TiHf2N (#65) was studied in PBEsol+DMFT, where its maximum long-time d-shell magnetic moment in the paramagnetic phase equals 0.182 μ_B, its maximum equal-time d-shell moment equals 1.588 μ_B and its quasiparticle mass enhancement 1/Z equals 1.146.

Within DFT (r2SCAN), ZrFe5Al7 (Imm2) (remark: metallic, and in good metals electrons carry most of the heat) is found to have a B/G of 1.41, a longitudinal speed of sound of 7.00 km/s, a shear wave velocity of 4.23 km/s, a Debye velocity of 4.67 km/s, a T_Debye of 577 K and a minimum lattice thermal conductivity κ_min of 1.5 W/mK.

Hf2PdZnGe2 (Pmc21) was studied in DFT (r2SCAN), where its electric field gradient Vzz at Pd equals -2.13 ×10²¹ V/m², its EFG asymmetry parameter η at the Pd site equals 0.84, its absolute value of the nuclear quadrupole coupling constant of palladium equals 34.0 MHz, its maximum palladium nuclear quadrupole resonance (NQR) frequency equals 9.21 MHz, its electric field gradient Vzz at Zn equals 1.22 ×10²¹ V/m² and its EFG asymmetry parameter η at the Zn site equals 0.80.

Cu4Sc3YSi4 (#12) was studied in DFT-PBEsol, where its electronic density of states near the Fermi level (within about 0.4 eV) equals 0.464 states/eV per atom, its Voigt–Reuss–Hill shear modulus equals 62.34 GPa, its E_Hill equals 157.6 GPa, its ω_max(Γ) of the simulation cell equals 371.9 cm^-1, its Poisson's ratio νH in the Hill approximation equals 0.264 and its speed of sound (longitudinal, polycrystalline) equals 6.186 km/s.

Within hybrid DFT (HSE06), Na2Co(SeO4)2·2H2O (P-1) is found to have a calculated smallest direct gap of 4.53 eV.

Within r2SCAN+U shifted to the HSE06 gap, CoZnSrF6 (#163) is found to have a refractive index at 589 nm (E ⊥ c) of 1.48 and an index of refraction along c at a wavelength of 589 nm of 1.47.

Within hybrid DFT (HSE06), La-site Sr complexed with La-site Sr in A-lanthanum oxide is found to have a metastable charge-state transition level (−/2−) referenced to the VBM of 0.75 eV and a metastable charge-state transition level (−/2−) under the CBM of 4.56 eV.

MgLaSi (#12) was studied in DFT (r2SCAN), where its mean Bader charge on lanthanum atoms equals 1.23 e, its mean Bader charge on magnesium atoms equals 0.95 e and its mean Bader charge on silicon atoms equals -2.18 e.